First-principles data

Ba6AgIn2N [P21/c] by r²SCAN => magnetic moment 2.0 μB/formula unit
Ti₂CuAl [P4/mmm] by r²SCAN => magnetic moment 1.78 μB/formula unit
alpha-cesium chloride by r²SCAN => magnetic moment 0.00 μB/formula unit
NiVO₄ [C2/m] by HSE => magnetic moment 1.00 μB/formula unit
Mg₄Mn₃Ga₃ [Cmmm] by r²SCAN => magnetic moment 0.00 μB/formula unit
InMnOSe [P4/nmm] by GGA-PBEsol (remark: another spin order may be lower) => magnetic moment 3.50 μB/formula unit
inverse spinel copper(II) gallate [P4₁22] by r²SCAN+U => magnetic moment 0.00 μB/formula unit
Co₃Cu₃Ni₂ [Pmm2] by LAK (remark: another spin order may be lower) => magnetic moment 7.00 μB/formula unit